First-principles data

Formula  Symmetry  Case  Functional  Mean isomer shift against CaSnO3 or SnO2 [mm/s]
Sn₂NiBa  Cmmm  tin-119 Mössbauer spectra  r²SCAN  1.99